Computed values

crystal; symmetry; case; experiment; method; remark; result
BaSrNb₂O₆ (barium strontium niobium oxide); Fm3̄m, cubic; -; -; PBEsol+DMFT; -; electronic specific heat coefficient 8.32 mJ/(mol K²)
Fe5Sn4Si; P4/mmm; -; -; PBEsol+DMFT; -; electronic specific heat coefficient 27.12 mJ/(mol K²)
Ca₂PdPt₃ intermetallic; R3̄m, rhombohedral; -; -; PBEsol+DMFT; -; electronic specific heat coefficient 9.480 mJ/(mol K²)
Ag2Se; Pnma; -; "Ag2Se (P212121): heat capacity = 81.76 J/(mol K) (298 K); Ag2Se (α): linear thermal expansion coefficient = 35.4 10⁻⁶/K (298 K), standard entropy = 149.9 J/(mol K) (298 K)"; DFT-PBEsol; -; "lowest optical phonon frequency at Γ (imaginary shown as negative) 30.96 cm⁻¹; linear CTE α_avg (300 K) 20.04 ppm/K; heat-capacity-weighted average of the mode Grüneisen parameters at 300 K 2.284; CP(T = 300 K) 76.26 J/(mol K); entropy (298.15 K) 140.43 J/(mol K)"
La₄AuAl₁₂ intermetallic; Im3̄m, cubic; -; -; DFT (r2SCAN); -; "distance to the convex hull 93 meV per atom; cohesive energy Ec 4.12 eV atom⁻¹; total density of states (TDOS) at EF 0.39 per eV per atom; unrenormalized Sommerfeld coefficient γ0 15.8 mJ/(mol K²); ρ_calc 4.97 g/cc; spin-orbit-corrected formation energy per atom -0.463 eV atom⁻¹"
Zr₈MoSn₂ intermetallic; Immm, orthorhombic; -; -; DFT (r2SCAN); -; "distance to the convex hull 83 meV per atom; cohesive energy Ec 5.48 eV atom⁻¹; total density of states (TDOS) at EF 0.95 per eV per atom; unrenormalized Sommerfeld coefficient γ0 24.5 mJ/(mol K²); ρ_calc 7.21 g/cc; spin-orbit-corrected formation energy per atom -0.242 eV atom⁻¹"
Zr₂Ir₃Ga₉ intermetallic; Cmcm, orthorhombic; -; -; DFT (r2SCAN); -; "distance to the convex hull 0.0 meV per atom; cohesive energy Ec 4.78 eV atom⁻¹; total density of states (TDOS) at EF 0.14 per eV per atom; unrenormalized Sommerfeld coefficient γ0 4.8 mJ/(mol K²); ρ_calc 10.41 g/cc; spin-orbit-corrected formation energy per atom -0.608 eV atom⁻¹"
Mg2MnHfO6; R3; -; -; r2SCAN+U; -; "Cv(50 K) 15 J/(mol K); Cv(100 K) 56 J/(mol K); Cv(200 K) 138 J/(mol K); Cv(298 K) 184 J/(mol K); Cv(600 K) 229 J/(mol K); Cv(1000 K) 242 J/(mol K)"
Pd₅AgAu₄ intermetallic; P4/mmm, tetragonal; -; -; DFT (r2SCAN); -; "distance to the convex hull 20 meV per atom; cohesive energy Ec 3.79 eV atom⁻¹; total density of states (TDOS) at EF 0.46 per eV per atom; unrenormalized Sommerfeld coefficient γ0 10.8 mJ/(mol K²); ρ_calc 14.7 g/cc; spin-orbit-corrected formation energy per atom -0.097 eV atom⁻¹"
Br₆I₈Pt₇; Cmce, orthorhombic; -; -; r2SCAN+rVV10, harmonic, at constant volume; -; lattice specific heat at 298 K in the harmonic approximation (r2SCAN) 506 J/(mol K)
amorphous As42Te58; -; -; -; r2SCAN+rVV10; a learned potential made the glass; "vibrational entropy at 300 K 5.64 k_B per atom; phonon zero-point energy 20.8 meV per atom"
Bi₁₂MnO₂₀ (bismuth manganese oxide); C2, monoclinic; -; -; r2SCAN+U; -; "Cv(50 K) 221 J/(mol K); Cv(100 K) 396 J/(mol K); Cv(200 K) 597 J/(mol K); Cv(298 K) 693 J/(mol K); Cv(600 K) 785 J/(mol K); Cv(1000 K) 808 J/(mol K)"
a-Zr₀.₇₉Ti₀.₂₁O₂; -; -; -; r2SCAN+rVV10; a learned potential made the glass; "vibrational entropy at 300 K 2.19 k_B per atom; phonon zero-point energy 70.0 meV per atom"
SrMg₂Si₂ (strontium magnesium silicide); P2₁/m, monoclinic; -; -; DFT (r2SCAN); -; "distance to the convex hull 44 meV per atom; cohesive energy Ec 3.25 eV atom⁻¹; total density of states (TDOS) at EF 0.15 per eV per atom; unrenormalized Sommerfeld coefficient γ0 1.75 mJ/(mol K²); ρ_calc 2.79 g/cc"
MoRh intermetallic; P4/mmm, tetragonal; -; -; DFT-PBEsol; -; entropy (298.15 K) 62.44 J/(mol K)
RaInP; Pnma; -; -; r2SCAN+rVV10; -; "distance to the convex hull 0.0 meV per atom; cohesive energy Ec 3.48 eV atom⁻¹; total density of states (TDOS) at EF 0.03 per eV per atom; unrenormalized Sommerfeld coefficient γ0 0.24 mJ/(mol K²); ρ_calc 6.48 g/cc; spin-orbit-corrected formation energy per atom -0.864 eV atom⁻¹"
Sr2CuZnGa2; Ibam; -; -; DFT (r2SCAN); -; "distance to the convex hull 47 meV per atom; cohesive energy Ec 2.79 eV atom⁻¹; total density of states (TDOS) at EF 0.52 per eV per atom; unrenormalized Sommerfeld coefficient γ0 7.38 mJ/(mol K²); ρ_calc 5.15 g/cc"
TiIr₂Ge (titanium iridium germanide); Fm3̄m, cubic; -; -; PBEsol+DMFT; -; electronic specific heat coefficient 16.908 mJ/(mol K²)
amorphous Si73Al22Ca5 oxide; -; -; -; r2SCAN+rVV10; a learned potential made the glass; "vibrational entropy at 300 K 1.73 k_B per atom; phonon zero-point energy 100 meV per atom"
YTaN2; R-3m; -; -; DFT (r2SCAN); -; "distance to the convex hull 110 meV per atom; cohesive energy Ec 6.96 eV atom⁻¹; total density of states (TDOS) at EF 0.32 per eV per atom; unrenormalized Sommerfeld coefficient γ0 3.04 mJ/(mol K²); ρ_calc 10.17 g/cc; spin-orbit-corrected formation energy per atom -1.544 eV atom⁻¹"
MgTi₂C (magnesium titanium carbide); R3̄m, rhombohedral; -; -; PBEsol+DMFT; -; electronic specific heat coefficient 6.688 mJ/(mol K²)
S₄SbY₅; Immm, orthorhombic; -; -; DFT (r2SCAN); -; "distance to the convex hull 55 meV per atom; cohesive energy Ec 5.53 eV atom⁻¹; total density of states (TDOS) at EF 0.43 per eV per atom; unrenormalized Sommerfeld coefficient γ0 10.2 mJ/(mol K²); ρ_calc 5.04 g/cc; spin-orbit-corrected formation energy per atom -2.036 eV atom⁻¹"
a-Ta₂O₅-SiO₂ (43.8 mol% SiO₂, balance Ta₂O₅); -; -; -; r2SCAN+rVV10; a learned potential made the glass; "vibrational entropy at 300 K 2.26 k_B per atom; phonon zero-point energy 80.2 meV per atom"
Ca₂NpIr₃ intermetallic; R3̄m, rhombohedral; -; -; DFT (r2SCAN); -; "distance to the convex hull 0.0 meV per atom; cohesive energy Ec 5.58 eV atom⁻¹; total density of states (TDOS) at EF 0.73 per eV per atom; unrenormalized Sommerfeld coefficient γ0 10.38 mJ/(mol K²); ρ_calc 12.52 g/cc; spin-orbit-corrected formation energy per atom -0.578 eV atom⁻¹"
Co₃₅Fe₃₀P₂₃Si₁₂ metallic glass; -; -; -; DFT (r2SCAN); a learned potential made the glass; "vibrational entropy at 300 K 3.15 k_B per atom; phonon zero-point energy 44.6 meV per atom"
Al₂CN₂Ti₅; R3̄m, rhombohedral; -; -; PBEsol+DMFT; -; electronic specific heat coefficient 12.19 mJ/(mol K²)
filled skutterudite Co₄InSb₁₂; -; -; -; DFT (r2SCAN); -; "distance to the convex hull 60 meV per atom; cohesive energy Ec 3.14 eV atom⁻¹; total density of states (TDOS) at EF 0.40 per eV per atom; unrenormalized Sommerfeld coefficient γ0 16.0 mJ/(mol K²); ρ_calc 7.90 g/cc; spin-orbit-corrected formation energy per atom -0.088 eV atom⁻¹"
KO₆PtTe; P312, trigonal; -; -; DFT (r2SCAN); -; "distance to the convex hull 34 meV per atom; cohesive energy Ec 3.91 eV atom⁻¹; total density of states (TDOS) at EF 0.12 per eV per atom; unrenormalized Sommerfeld coefficient γ0 2.61 mJ/(mol K²); ρ_calc 5.38 g/cc; spin-orbit-corrected formation energy per atom -1.044 eV atom⁻¹"
FeSi2; Fm-3m; -; FeSi2 (β, Cmce): density = 4.93 g/cm³ (300 K); DFT (r2SCAN); -; "distance to the convex hull 205 meV per atom; cohesive energy Ec 4.75 eV atom⁻¹; total density of states (TDOS) at EF 0.76 per eV per atom; unrenormalized Sommerfeld coefficient γ0 5.40 mJ/(mol K²); ρ_calc 4.80 g/cc"
CaF2-type CoSi₂; -; -; melting point = 1300 °C; PET-OMat, by thermodynamic integration; -; "uMLIP-predicted melting point 1655 K; heat of fusion by a universal potential 94.8 kJ/mol; volume change on melting (universal potential) 3.8 %"
RhZn₂Al₆ intermetallic; P6̄2m, hexagonal; (101̄0) surface, 6.1 Å film; -; PBEsol+DMFT; -; electronic specific heat coefficient 6.696 mJ/(mol K²)
InSnO₂ (indium tin oxide); R3̄m, rhombohedral; -; -; r2SCAN+rVV10, quasi-harmonic to first order, at constant pressure, with the electrons' part, if any; -; heat capacity at constant pressure at 300 K (r2SCAN) 86.4 J/(mol K)